Computed values

Calculations on trigonal CaPb$_{2}$S$_{3}$ (P$\bar{3}$m1) with LDA yield a unit cell volume (6 atoms) of 143.8 Å³. Calculations on Li3Be2Al2F13 (P312) with r2SCAN yield a unit cell volume of 222.4 Å³, a number of formula units Z of 1 and a volume per atom of 11.12 Å³. Calculations on monoclinic K$_{6}$Co$_{2}$O$_{7}$ (P2$_{1}$/c) with r2SCAN+U yield a unit cell volume of 542.4 Å³ and a number of formula units Z of 2. Calculations on kesterite-type CZTSe with r2SCAN yield a unit cell volume (16 atoms) of 369.9 Å³. Calculations on alpha′-gallium(III) sulfide (Cc) with BEEF-vdW yield a unit cell volume of 463.0 Å³ and a number of formula units Z of 4. With HSE12s, we obtain for hexagonal MnPdP (P$\bar{6}$2m) (remark: not the ground state) a unit cell volume (Z = 3) of 136.1 Å³. Calculations on monoclinic Au$_{2}$HgSiSTeSe$_{2}$ (Cm) with PBEsol yield a unit cell volume (Z = 2) of 396.0 Å³ and a volume per atom of 24.75 Å³. With r2SCAN, we obtain for cubic NbNi$_{4}$Rh (F$\bar{4}$3m) a unit cell volume (Z = 4) of 288.7 Å³. With PET-OMat-S (machine-learned potential), we obtain for monoclinic CoPtNi$_{2}$Si$_{4}$ (Pm) a unit cell volume of 103.0 Å³, a number of formula units Z of 1 and a volume per atom of 12.88 Å³. With PBE+U, we obtain for Rb3MnGe2O7 (C2/c) a unit cell volume of 1008 Å³, a number of formula units Z of 4 and a volume per atom of 19.39 Å³. With r2SCAN, we obtain for tetragonal CsZnF$_{4}$ (P4/mmm) a unit cell volume (Z = 1) of 97.56 Å³. Calculations on hexagonal Lu$_{5}$Tl$_{3}$ (P6$_{3}$/mcm) with r2SCAN yield a unit cell volume of 429.4 Å³, a number of formula units Z of 2 and a volume per atom of 26.84 Å³.